When Ba2MgSeO6 (Fm-3m, No. 225) is calculated with PET-OMAD-S (machine-learned potential), the lowest optical-branch frequency at the BZ center (negative for an imaginary mode) is 130.9 1/cm, the coefficient of linear expansion at 300 K averaged over the three principal axes is 13.01 ×10⁻⁶ K⁻¹, the mode-averaged Grüneisen parameter at T = 300 K is 1.869, the heat capacity at constant pressure (300 K) is 205.3 J/(mol K) and the entropy (298.15 K) is 208.0 J/(mol K).
When stannite Ag2ZnSnS4 is calculated with PET-OMAD-S (machine-learned potential), the lowest optical-branch frequency at the BZ center (negative for an imaginary mode) is 50.54 1/cm, the coefficient of linear expansion at 300 K averaged over the three principal axes is 4.955 ×10⁻⁶ K⁻¹, the mode-averaged Grüneisen parameter at T = 300 K is 0.547, the heat capacity at constant pressure (300 K) is 184.88 J/(mol K) and the entropy (298.15 K) is 290.40 J/(mol K).
We ran r2SCAN on Ta2WNb (F-43m, No. 216) and found that its lowest optical-branch frequency at the BZ center (negative for an imaginary mode) is 144.7 1/cm, its coefficient of linear expansion at 300 K averaged over the three principal axes is 6.123 ×10⁻⁶ K⁻¹, its mode-averaged Grüneisen parameter at T = 300 K is 1.738, its heat capacity at constant pressure (300 K) is 99.44 J/(mol K) and its entropy (298.15 K) is 146.80 J/(mol K).
We ran PET-OMAD-S (machine-learned potential) on SnS2 (Fd-3m, No. 227) and found that its lowest optical-branch frequency at the BZ center (negative for an imaginary mode) is 58.60 1/cm, its coefficient of linear expansion at 300 K averaged over the three principal axes is 1.448 ×10⁻⁶ K⁻¹, its mode-averaged Grüneisen parameter at T = 300 K is 0.106, its heat capacity at constant pressure (300 K) is 68.37 J/(mol K) and its entropy (298.15 K) is 89.10 J/(mol K). Experimentally, SnS2 (P-3m1) has a heat capacity of 70 J/(mol K) (298 K) and a standard entropy of 87.49 J/(mol K) (298 K).
When chalcopyrite NaPN2 (I-42d, No. 122) is calculated with PET-OMAD-S (machine-learned potential), the lowest optical-branch frequency at the BZ center (negative for an imaginary mode) is 150.5 1/cm, the coefficient of linear expansion at 300 K averaged over the three principal axes is 5.422 ×10⁻⁶ K⁻¹, the mode-averaged Grüneisen parameter at T = 300 K is 0.886, the heat capacity at constant pressure (300 K) is 64.56 J/(mol K) and the entropy (298.15 K) is 57.40 J/(mol K).
We ran PBEsol on TiPtSi (P63mc, No. 186) and found that its lowest optical-branch frequency at the BZ center (negative for an imaginary mode) is 96.57 1/cm, its coefficient of linear expansion at 300 K averaged over the three principal axes is 6.672 ×10⁻⁶ K⁻¹, its mode-averaged Grüneisen parameter at T = 300 K is 1.348, its heat capacity at constant pressure (300 K) is 68.49 J/(mol K) and its entropy (298.15 K) is 86.31 J/(mol K).
When Pb2SbI (R-3m, No. 166) is calculated with PET-OMAD-S (machine-learned potential), the lowest optical-branch frequency at the BZ center (negative for an imaginary mode) is 42.39 1/cm, the coefficient of linear expansion at 300 K averaged over the three principal axes is 20.82 ×10⁻⁶ K⁻¹, the mode-averaged Grüneisen parameter at T = 300 K is 1.756, the heat capacity at constant pressure (300 K) is 102.12 J/(mol K) and the entropy (298.15 K) is 233.04 J/(mol K).
When In2Al3Sb5 (I-4m2, No. 119) is calculated with PET-OMAD-S (machine-learned potential), the lowest optical-branch frequency at the BZ center (negative for an imaginary mode) is 38.29 1/cm, the coefficient of linear expansion at 300 K averaged over the three principal axes is -0.489 ×10⁻⁶ K⁻¹, the mode-averaged Grüneisen parameter at T = 300 K is -0.054, the heat capacity at constant pressure (300 K) is 233.8 J/(mol K) and the entropy (298.15 K) is 385.5 J/(mol K).
We ran PET-OMAD-S (machine-learned potential) on delta′-NbN (at 5 GPa) and found that its lowest optical-branch frequency at the BZ center (negative for an imaginary mode) is 191.9 1/cm, its coefficient of linear expansion at 300 K averaged over the three principal axes is 5.560 ×10⁻⁶ K⁻¹, its basal-plane linear expansion coefficient α_⊥ at 300 K is 7.983 ×10⁻⁶ K⁻¹, its linear thermal expansion coefficient parallel to the c axis at 300 K is 0.714 ×10⁻⁶ K⁻¹, its mode-averaged Grüneisen parameter at T = 300 K is 1.774 and its heat capacity at constant pressure (300 K) is 37.08 J/(mol K). Experiment gives NbN (cubic, Fm-3m) at ambient pressure a linear thermal expansion coefficient of 10.1 10⁻⁶/K (293 to 1273 K). Experiment gives NbN (fcc, Fm-3m) at ambient pressure a linear thermal expansion coefficient of 10.1 10⁻⁶/K. Experiment gives NbN (phase not stated) at ambient pressure a linear thermal expansion coefficient of 10.1 10⁻⁶/K (293 to 543 K) and a heat capacity of 38.99 J/(mol K) (298.15 K).
When cubic CsK2Sb is calculated with PBEsol, the lowest optical-branch frequency at the BZ center (negative for an imaginary mode) is 50.16 1/cm, the coefficient of linear expansion at 300 K averaged over the three principal axes is 44.87 ×10⁻⁶ K⁻¹, the mode-averaged Grüneisen parameter at T = 300 K is 1.823, the heat capacity at constant pressure (300 K) is 105.76 J/(mol K) and the entropy (298.15 K) is 214.80 J/(mol K).
We ran PBEsol on alpha-Ti (P63/mmc) and found that its lowest optical-branch frequency at the BZ center (negative for an imaginary mode) is 126.9 1/cm, its coefficient of linear expansion at 300 K averaged over the three principal axes is 7.418 ×10⁻⁶ K⁻¹, its mode-averaged Grüneisen parameter at T = 300 K is 1.099, its heat capacity at constant pressure (300 K) is 24.31 J/(mol K) and its entropy (298.15 K) is 31.75 J/(mol K). When it is measured, the linear thermal expansion coefficient is 8.35 10⁻⁶/K (293 to 373 K), the Grüneisen parameter is 1.09 (zero-pressure value), the heat capacity is 25 J/(mol K) (hcp, 300 K) and the standard entropy is 30.6 J/(mol K) (298 K).
When SrN2 (I4/mmm) is calculated with PBEsol, the lowest optical-branch frequency at the BZ center (negative for an imaginary mode) is 245.3 1/cm, the coefficient of linear expansion at 300 K averaged over the three principal axes is 17.14 ×10⁻⁶ K⁻¹, the basal-plane linear expansion coefficient α_⊥ at 300 K is 21.23 ×10⁻⁶ K⁻¹, the linear thermal expansion coefficient parallel to the c axis at 300 K is 8.937 ×10⁻⁶ K⁻¹, the mode-averaged Grüneisen parameter at T = 300 K is 1.702 and the heat capacity at constant pressure (300 K) is 62.49 J/(mol K).